Q: What does a learned potential, harmonic, at constant volume, on a structure that the potential relaxed and DFT didn't give for Pd₂AgH₂ in P3m1?
A: The harmonic heat capacity at 298 K by a learned potential is 83.0 J/(mol K).

Q: What does a learned potential, harmonic, at constant volume, on a structure that the potential relaxed and DFT didn't give for RbKZrO₃ in C2/m?
A: The harmonic heat capacity at 298 K by a learned potential is 126.0 J/(mol K).

Task: estimate the a learned potential, harmonic, at constant volume, on a structure that the potential relaxed and DFT didn't result for PdPtAuH in I4mm (element: H).
Answer: harmonic heat capacity at 298 K by a learned potential 85.6 J/(mol K)

Q: What does a learned potential, harmonic, at constant volume, on a structure that the potential relaxed and DFT didn't give for Ba₂AuCdPb₆ in Cm (element: Ba)?
A: The harmonic heat capacity at 298 K by a learned potential is 247 J/(mol K).

Q: What does a learned potential, harmonic, at constant volume, on a structure that the potential relaxed and DFT didn't give for Mg5TeO6(TeO3)2 in P3?
A: The harmonic heat capacity at 298 K by a learned potential is 362 J/(mol K).

Task: estimate the a learned potential, harmonic, at constant volume, on a structure that the potential relaxed and DFT didn't result for Ba₂ScGaO₅ in Imma.
Answer: harmonic heat capacity at 298 K by a learned potential 183.6 J/(mol K)

Task: estimate the a learned potential, harmonic, at constant volume, on a structure that the potential relaxed and DFT didn't result for LiMgIn in Pnma.
Answer: harmonic heat capacity at 298 K by a learned potential 69.3 J/(mol K)

Q: What does a learned potential, harmonic, at constant volume, on a structure that the potential relaxed and DFT didn't give for SrCo₂H₆ in P3̄1m?
A: The harmonic heat capacity at 298 K by a learned potential is 99.9 J/(mol K).